Calculated properties

[r2SCAN+U] CoO6Sr3Zn (space group No. 15), temperature: 600 K: 50% thermal conductivity accumulation frequency = 65 cm⁻¹, 90% thermal conductivity accumulation frequency = 217 cm⁻¹
[r²SCAN] BaP2Zr (space group No. 129): ρ_calc = 4.19 g/cm3, ΔE vs. competing phases = 48 meV atom⁻¹, crystal binding energy relative to isolated atoms = 4.97 eV/atom, N(EF) = 0.05 per eV per atom
[HSE] CuPbSe3Yb (space group No. 63): computed direct gap Eg^dir = 0.95 eV
[r2SCAN+rVV10] KPrTe2(10-14)/DyNiSb(110) interface: interface separation energy = 0.965 J/m^2, closest atomic contact across the interface = 2.59 Å, interface dipole = -0.471 eV
[r²SCAN] Ga4Ti5(10-10) slab (space group No. 193), TiGa2 termination above Ti: WF = 4.65 eV
[r2SCAN+rVV10] C12H10MnN2O6 (space group No. 15): average volume of nitrogen atoms by Bader partitioning = 13.0 Å³, average volume of hydrogen atoms by Bader partitioning = 4.3 Å³, average volume of manganese atoms by Bader partitioning = 10.2 Å³, average volume of carbon atoms by Bader partitioning = 8.6 Å³, average volume of oxygen atoms by Bader partitioning = 16.6 Å³
[r2SCAN + SOC] CaN2Zn2 (space group No. 164), conduction electrons: (PF/τ)_max (300 K) = 1.6 ×10¹⁰ W/(m K² s), (PF/τ)_max (600 K) = 4.3 ×10¹⁰ W/(m K² s), (PF/τ)_max (900 K) = 7.7 ×10¹⁰ W/(m K² s)
[r²SCAN] Pd6Cu2Ge (space group C2/m): volume per atom = 14.2 Å3/atom
[r2SCAN+rVV10] C6H6B2O4F2 (space group No. 2): average volume of carbon atoms by Bader partitioning = 10.2 Å³, average volume of hydrogen atoms by Bader partitioning = 3.1 Å³, average volume of boron atoms by Bader partitioning = 1.9 Å³, average volume of oxygen atoms by Bader partitioning = 16.5 Å³, average volume of fluorine atoms by Bader partitioning = 13.4 Å³
[r2SCAN + SOC] Ge4TeSe3 (space group R3m), electrons (remark: The undoped crystal's own electrons and holes change the coefficient by 10 μV/K or more up to 10¹⁸ per cm³ at 300 K, up to 10¹⁹ at 600 K and up to 10²⁰ at 900 K, and the second set's often at heavier doping and lower temperature too. Those values hang on the gap, and on giving electrons and holes the same relaxation time. r2SCAN usually makes a gap too narrow. HSE06 gives these bands a gap of 0.21 eV): maximum power factor per unit relaxation time (PF/τ) for Seebeck magnitudes ≥ 100 μV/K at 300 K = 4.3 ×10¹⁰ W/(m K² s), maximum power factor per unit relaxation time (PF/τ) for Seebeck magnitudes ≥ 100 μV/K at 600 K = 21 ×10¹⁰ W/(m K² s), maximum power factor per unit relaxation time (PF/τ) for Seebeck magnitudes ≥ 100 μV/K at 900 K = 57 ×10¹⁰ W/(m K² s)
[HSE] LiNdGe (space group P-62m): 300 K conductivity-to-relaxation-time ratio (undoped) = 4.8 ×10¹⁸ per Ω m s, 600 K conductivity-to-relaxation-time ratio (undoped) = 10 ×10¹⁸ per Ω m s, 900 K conductivity-to-relaxation-time ratio (undoped) = 15 ×10¹⁸ per Ω m s
[r²SCAN] Ge2PPd6 (space group No. 189): 11 component of the elastic stiffness tensor in Voigt notation = 237 GPa, 12 component of the elastic stiffness tensor in Voigt notation = 153 GPa, 13 component of the elastic stiffness tensor in Voigt notation = 157 GPa, 33 component of the elastic stiffness tensor in Voigt notation = 183 GPa, 44 component of the elastic stiffness tensor in Voigt notation = 79.6 GPa
[r²SCAN] yavapaiite-type BaGeO8P2: pressure coefficient of the highest-frequency mode = 4.0 cm-1/GPa, Grüneisen constant of the highest-frequency vibration = 0.24, lowest Grüneisen parameter among modes from 50 cm-1 upward = 0.13, K = 70 GPa
[r2SCAN, from the Fermi surface] AlB2-type B2Y (space group No. 191): average plasma frequency = 5.20 eV
[r²SCAN] AuGeO6Te (space group No. 15): computed band gap = 0.83 eV
[SevenNet-0 (machine-learned potential)] TiTaSb (space group I4/mmm), +5.4% shear strain between [001] and [110]: total energy per atom referenced to zero strain = -0.132 meV atom⁻¹, τ = 0.079 GPa
[HSE] CrN5VW3 (space group No. 160) (remark: not the ground state): magnetic moment per atom = 0.49 Bohr magnetons per atom
[r²SCAN] CoFe5Rh2 (space group No. 123): magnetic moment per atom = 2.33 Bohr magnetons per atom
[r2SCAN+U] Rh2O3(II)-type Fe2O3, temperature: 600 K: cubic anharmonicity of the forces at classical thermal amplitudes as a percentage of the harmonic term = 21, percentage contribution of four-phonon processes to the scattering of heat-carrying phonons = 8, percentage of κ_lat carried by phonon coherences = 22
[r²SCAN] C2H2BClF3N (space group No. 2): r2SCAN band gap without spin-orbit coupling = 5.05 eV
[r²SCAN] PRu (space group No. 62): ΔHf = -0.63 eV/atom
[r²SCAN] BaCuZn (space group No. 194): ρλ along the worst axis = 15.5 ×10⁻¹⁶ Ω m²
[r²SCAN] Hf6CuSn2 (space group P-62m): unscreened intraband plasma energy = 3.51 eV, minimum unscreened plasma energy over polarizations = 1.90 eV, lowest-energy plasmon = 16.28 eV, percentage of solar radiation absorbed by an opaque slab = 46 %, visible light transmittance of a 10 nm film = 24 %, spectral width of the hyperbolic regime = 0.00 eV
[r²SCAN] D019 GaMn3: Mn RMS displacement per axis at 298 K = 0.082 Å, Ga RMS displacement per axis at 298 K = 0.080 Å
[BEEF-vdW] MnNi6Pd2 (space group No. 12): magnetic moment per atom = 0.87 Bohr magnetons per atom
[HSE06 + SOC] Ba2BiInO6 (space group No. 225), conduction electrons: thermopower at 300 K for a doping level of 1e+18 cm⁻³ = -251 uV/K, thermopower at 300 K for a doping level of 1e+19 cm⁻³ = -92 uV/K, thermopower at 300 K for a doping level of 1e+20 cm⁻³ = -24 uV/K
[r²SCAN] GdMnRbSe3 (space group No. 63): mean Gd spin moment together with the spin it induces in its surroundings = 6.98 Bohr magnetons, mean Mn spin moment together with the spin it induces in its surroundings = 4.86 Bohr magnetons
[r2SCAN+U] CrCuNiO4 (space group No. 74): volume per atom = 10.0 Å3/atom
[r²SCAN] AgCa8Sn2 (space group No. 12): ΔHf = -0.43 eV/atom
[HSE] Ba2ZnF6 (space group I4/mmm): computed band gap = 7.20 eV
[r²SCAN] Fe6MnP4 (space group No. 187): magnetic moment per atom = 1.19 Bohr magnetons per atom
[HSE06 + SOC] SrCaZnAsP (space group Cmc21): Seebeck coefficient S of the undoped material at 900 K = -219 uV/K